First-principles data

crystal  space group  theory  result
trigonal AgNi₄Ir  P3m1  HISS  volume of the unit cell (Z = 1) 79.42 Å³; volume per atom 13.24 Å³
rhombohedral IrNiPb₂O₆  R3m  PBE  volume of the unit cell (hexagonal axes) 384.0 Å³; number of atoms in the cell 30
tetragonal In₅Pd₄Ni  P4/mmm  r²SCAN  volume of the unit cell 169.8 Å³; number of formula units Z 1; volume per atom 16.98 Å³
ErAu2In  Fm-3m  PBEsol  volume of the unit cell 326.6 Å³; number of formula units Z 4; volume per atom 20.42 Å³
KLaTe4  P4/nbm  PET-OMat-S (machine-learned potential)  volume of the unit cell 447.3 Å³; number of atoms in the cell 12
rhombohedral Hg₂SnMg₂Te₅  R3m  PBEsol  volume of the unit cell (hexagonal axes, Z = 3) 823.9 Å³
trigonal ScGe₂SbS₅  P3m1  LDA  volume of the unit cell 181.9 Å³; number of formula units Z 1
tetragonal Ga₂CdHf  P4/mmm  PBEsol  volume of the unit cell 70.46 Å³; number of atoms in the cell 4; volume per atom 17.62 Å³
Ta2AuAl3  P63/mmc  PBEsol  volume of the unit cell 187.3 Å³; number of formula units Z 2
tetragonal GaNa₂H₅  P4/mmm  AM05  volume of the unit cell 99.22 Å³; number of formula units Z 1
monoclinic Ga₄VTa₃  Cm  SevenNet-0 (machine-learned potential)  volume of the unit cell 254.9 Å³; number of atoms in the cell 16
tetragonal Zn₅Pt₂Ir  I4/mmm  r²SCAN  volume of the unit cell (Z = 2) 223.4 Å³; volume per atom 13.96 Å³
rhombohedral PtFe  R3̄m  r²SCAN  volume of the unit cell (hexagonal axes) 83.96 Å³; number of atoms in the cell 6
Na3ScBr6  P-31c  r²SCAN+rVV10  volume of the unit cell 580.2 Å³; number of atoms in the cell 20
tetragonal PtMn  P4/mmm  r²SCAN  volume of the unit cell (2 atoms) 30.10 Å³
AgMn2InTe4  I-42m  LDA  volume of the unit cell 484.2 Å³; number of atoms in the cell 16; volume per atom 30.26 Å³